Calculated properties

[r2SCAN meta-GGA] Co6ScGe6 [Imm2, #44]: ΔEf = -0.21 eV/atom
[r2SCAN meta-GGA] MgB2O4 [C2/c, #15]: ΔEf = -2.73 eV/atom
[r2SCAN meta-GGA] Ti3GaN2 [P63/mmc, #194]: ΔEf = -1.52 eV/atom
[GGA-PBEsol] Al4V2Y [I4/mmm, #139]: ΔEf = -0.36 eV/atom
[vdW-DF2] SnY4SiS2 [I-4m2, #119]: ΔEf = -1.42 eV/atom
[r2SCAN meta-GGA] Zn3Ag3Mg [P63/m, #176]: ΔEf = -0.08 eV/atom
[r2SCAN+rVV10] UPa2Rb2Se6 [C2/m, #12]: ΔEf = -1.59 eV/atom
[r2SCAN meta-GGA] Sn2Pt9Cr [P4/mmm, #123]: ΔEf = -0.35 eV/atom
[r2SCAN+rVV10] Bi5Pd2Sr5 [C2/m, #12]: ΔEf = -0.92 eV/atom
[HSE06+D3] MgLiBN2 [I-4m2, #119]: ΔEf = -1.01 eV/atom
[r2SCAN meta-GGA] AlAu6Mg8 [R-3, #148]: ΔEf = -0.54 eV/atom
[r2SCAN meta-GGA] AgBa [Cmcm, #63]: ΔEf = -0.26 eV/atom
[r2SCAN meta-GGA] Sn8RhLa4 [Pmm2, #25]: ΔEf = -0.74 eV/atom
[DFT-LDA] AuLaSb2 [P4/nmm, #129]: ΔEf = -0.81 eV/atom
[r2SCAN meta-GGA] ScBi3S6 [R-3, #148]: ΔEf = -0.82 eV/atom
[r2SCAN+rVV10] LiSi3As3 [Cmc21, #36]: ΔEf = -0.22 eV/atom
[r2SCAN meta-GGA] TaLiSe3 [R3c, #161]: ΔEf = -0.92 eV/atom
[r2SCAN+rVV10] C12H10B2N2O2 [P21/c, #14]: ΔEf = -0.27 eV/atom
[r2SCAN meta-GGA] Ag6ZrHf [Pmm2, #25]: ΔEf = 0.00 eV/atom
[r2SCAN meta-GGA] V3Fe5 [Cmmm]: ΔEf = -0.07 eV/atom
[r2SCAN meta-GGA] Pt4Ni3W [I4/mmm, #139]: ΔEf = -0.17 eV/atom
[r2SCAN meta-GGA] LaNbGe [I4/mmm]: ΔEf = -0.62 eV/atom
[LAK] α-MoMnO4: ΔEf = -2.28 eV/atom [experiment: formation enthalpy = -284.8 kcal/mol, or -2.058 eV/atom (298 K, solution calorimetry)]
[DFT-LDA] SnGeSi2O8 [Cmm2, #35] (remark: doubtful: it includes the strain energy of another functional's geometry): ΔEf = -2.50 eV/atom